Calculated properties

formula & space group & functional & critical strain at the ideal tensile strength [%] & theoretical tensile strength along a cube axis [GPa] \\
\hline
Cs₂TaCl₆ & Fm-3m & r²SCAN & 24 & 1.72 \\